Calculated properties

r2SCAN + spin-orbit coupling predicts that p-type conduction in ordered Mg0.5Cd0.5SnAs2 in I-4 (remark: The undoped crystal's own electrons and holes change the coefficient by 10 μV/K or more up to 10¹⁸ per cm³ at 600 K and up to 10¹⁹ at 900 K, and the second set's often at heavier doping and lower temperature too. Those values, of which some even have their sign reversed, hang on the gap, and on giving electrons and holes the same relaxation time. r2SCAN usually makes a gap too narrow. HSE06 gives these bands a gap of 0.80 eV) has a maximum PF/τ at 300 K with a Seebeck coefficient of at least 100 μV/K in magnitude of 7.3 ×10¹⁰ W/(m K² s) and a maximum PF/τ at 600 K with a Seebeck coefficient of at least 100 μV/K in magnitude of 30 ×10¹⁰ W/(m K² s).

r2SCAN + spin-orbit coupling predicts that free carriers (electrons) in Ba2CuO2F in R-3m has a (PF/τ)_max (300 K) of 18 ×10¹⁰ W/(m K² s), a (PF/τ)_max (600 K) of 44 ×10¹⁰ W/(m K² s) and a (PF/τ)_max (900 K) of 64 ×10¹⁰ W/(m K² s).

HSE06 + spin-orbit coupling gives free carriers (electrons) in ordered Cd0.5Zn0.5Se in Pmn2_1 a (PF/τ)_max (300 K) of 1.4 ×10¹⁰ W/(m K² s), a (PF/τ)_max (600 K) of 3.9 ×10¹⁰ W/(m K² s) and a (PF/τ)_max (900 K) of 7.0 ×10¹⁰ W/(m K² s).

r2SCAN + spin-orbit coupling predicts that electrons in AgZn2AlTe4 in I-42m has a (PF/τ)_max (300 K) of 4.0 ×10¹⁰ W/(m K² s), a (PF/τ)_max (600 K) of 15 ×10¹⁰ W/(m K² s) and a (PF/τ)_max (900 K) of 31 ×10¹⁰ W/(m K² s).

HSE06 + spin-orbit coupling gives p-type conduction in NaAsS2 in P2_1/c a maximum PF/τ at 300 K with a Seebeck coefficient of at least 100 μV/K in magnitude of 8.8 ×10¹⁰ W/(m K² s).

HSE06 + spin-orbit coupling gives p-type conduction in ordered Mg0.25Cd0.25Zn0.5O in I-42m a (PF/τ)_max (300 K) of 17 ×10¹⁰ W/(m K² s), a (PF/τ)_max (600 K) of 45 ×10¹⁰ W/(m K² s) and a (PF/τ)_max (900 K) of 64 ×10¹⁰ W/(m K² s).

HSE06 + spin-orbit coupling gives p-type conduction in Sr2Te3O8 in C2/c (remark: The holes are so heavy that they may hop rather than move in bands, which the calculation assumes) a (PF/τ)_max (300 K) of 3.8 ×10¹⁰ W/(m K² s).

HSE06 + spin-orbit coupling predicts that electrons in SrHfO3 in P4/mbm has a (PF/τ)_max (300 K) of 5.8 ×10¹⁰ W/(m K² s), a (PF/τ)_max (600 K) of 19 ×10¹⁰ W/(m K² s) and a (PF/τ)_max (900 K) of 38 ×10¹⁰ W/(m K² s).

r2SCAN + spin-orbit coupling predicts that free carriers (electrons) in hieratite (K2SiF6) has a (PF/τ)_max (300 K) of 3.2 ×10¹⁰ W/(m K² s), a (PF/τ)_max (600 K) of 8.8 ×10¹⁰ W/(m K² s) and a (PF/τ)_max (900 K) of 16 ×10¹⁰ W/(m K² s).

r2SCAN + spin-orbit coupling predicts that free carriers (electrons) in In3AsTeSe2 in Cm (remark: The undoped crystal's own electrons and holes change the coefficient by 10 μV/K or more up to 10¹⁸ per cm³ at 900 K, and the second set's often at heavier doping and lower temperature too. Those values hang on the gap, and on giving electrons and holes the same relaxation time. r2SCAN usually makes a gap too narrow. HSE06 gives these bands a gap of 1.10 eV) has a (PF/τ)_max (300 K) of 1.3 ×10¹⁰ W/(m K² s), a (PF/τ)_max (600 K) of 6.2 ×10¹⁰ W/(m K² s) and a (PF/τ)_max (900 K) of 16 ×10¹⁰ W/(m K² s).

HSE06 + spin-orbit coupling predicts that free carriers (electrons) in cubic HfO2 in Fm-3m has a maximum PF/τ at 300 K with a Seebeck coefficient of at least 100 μV/K in magnitude of 12 ×10¹⁰ W/(m K² s).

HSE06 + spin-orbit coupling gives p-type conduction in Hf2ZrNiPd3As4 in Pm a (PF/τ)_max (300 K) of 3.9 ×10¹⁰ W/(m K² s), a (PF/τ)_max (600 K) of 6.1 ×10¹⁰ W/(m K² s) and a (PF/τ)_max (900 K) of 5.9 ×10¹⁰ W/(m K² s).